BeBrCl3Cu2 (Cm)
functional: DFT (PBEsol)
remark: without LO-TO splitting
highest zone-center phonon frequency: 538 cm⁻¹